Formula, Space group, Functional, Remark, Result
Al₃Cu, P4/nmm, PBEsol, -, unit-cell volume (8 atoms) 117.5 Å³; volume per atom 14.68 Å³
Al₃Au₂Y, P6/mmm, PBEsol, -, unit cell volume 109.9 Å³; number of formula units Z 1
thortveitite-type indium disilicate, -, LDA, -, volume of the conventional unit cell (Z = 2) 258.8 Å³; volume per atom 11.76 Å³
IrSiSe, P2₁/c, GAM, -, volume of the conventional unit cell (Z = 4) 214.9 Å³
GaMnB, Cmmm, PBEsol, -, unit cell volume (Z = 4) 128.3 Å³; volume per atom 10.69 Å³
Mg₂NH, R-3m, LDA, -, "volume of the unit cell (hexagonal axes, 12 atoms) 127.4 Å³"
CdPbTe₂, P4/mmm, PBEsol, -, unit cell volume 121.1 Å³; number of atoms in the cell 4
ScAg₂LuO₄, P2/m, r2SCAN, -, conventional cell volume 117.4 Å³; number of atoms in the cell 8
Ti8NiPd3, P4/mmm, r2SCAN, -, cell volume V (Z = 1) 186.8 Å³
Sn₂La₄O, I4/mmm, r2SCAN, -, conventional cell volume 418.8 Å³; number of atoms in the cell 14
perovskite TiYO₃, Pnma, PBE0, -, volume of the unit cell 230.0 Å³; number of atoms in the cell 20
Lu2Sn2O7, C2/m, PBE, -, cell volume V (Z = 2) 353.1 Å³
Ti₃Ca₄O₁₀, I4/mmm, MACE-MPA-0 (machine-learned potential), -, volume of the conventional unit cell 413.4 Å³; number of atoms in the cell 34
beta-cobalt aluminide, -, PBE, -, unit-cell volume (Z = 1) 23.33 Å³
RbAsH₂, Pmmn, r2SCAN+rVV10, -, unit cell volume 188.6 Å³; number of atoms in the cell 8
Mn₅Ba₆O₁₆, Cmce, r2SCAN+U, -, unit cell volume (108 atoms) 1511 Å³
Al₃Fe₃PtRu₂Ti₃, Imm2, PET-OMat-S (machine-learned potential), -, volume of the conventional unit cell 320.5 Å³; number of formula units Z 2
RuNi₃Si₈, Pm-3m, r2SCAN, -, unit cell volume (Z = 1) 161.2 Å³
BeZn₃Se₄, P-43m, r2SCAN+rVV10, -, conventional cell volume (8 atoms) 168.0 Å³; volume per atom 21.00 Å³
In₅P₂Sb₃, I-4m2, PBE, -, unit cell volume 644.2 Å³; number of formula units Z 2
SnPb2CGe2, I-4m2, r2SCAN, -, unit cell volume 315.3 Å³; number of atoms in the cell 12; volume per atom 26.27 Å³
Zn₂Zr₅C₃, R-3m, HSE06, -, conventional cell volume (hexagonal axes) 491.3 Å³; number of formula units Z 3
SnHfSe₂Te₂, C2/m, MACE-MPA-0 (machine-learned potential), doubtful: it relaxed to a cell whose proportions differ from the given one's by over 8%, conventional cell volume (12 atoms) 373.3 Å³
HfWCN, P31m, LDA, -, cell volume V 129.5 Å³; number of formula units Z 3
LiMg(CN2)(N3), P2/m, r2SCAN+rVV10, -, unit cell volume 84.96 Å³; number of atoms in the cell 8
InSbTe3, P21/m, r2SCAN+rVV10, -, unit cell volume (10 atoms) 323.3 Å³
AlB2-type yttrium diboride, -, PBEsol, -, unit cell volume (3 atoms) 35.48 Å³
SnNbBa₂O₆, I4/m, WC, -, unit cell volume 296.0 Å³; number of formula units Z 2
GeSb₂Te₄ (GST124), R-3m, PBEsol, -, "cell volume V (hexagonal axes, 21 atoms) 605.8 Å³"
zinc-blende magnesium selenide, -, rSCAN, -, unit-cell volume 209.0 Å³; number of formula units Z 4
pyrite-type platinum diphosphide, Pa-3, PET-OMat-S (machine-learned potential), -, unit-cell volume (12 atoms) 189.7 Å³
Zn₃PtY₃Si₂, P-62m, r2SCAN, -, cell volume (9 atoms) 173.1 Å³